Computed values

Calculations on the (111) surface of malanite (CuPt2S4) with RPBE yield a RPBE Ead(CH3) of 0.56 eV.